Computed values

NaCl-type YTe, start: PBEsol | G0W0 from PBEsol | lifetime of electrons at 2 eV by G0W0 from PBEsol 2.8 fs | inelastic mean free path of electrons at 2 eV by G0W0 from PBEsol 1.4 nm | inelastic mean free path of electrons at 5 eV by G0W0 from PBEsol 0.7 nm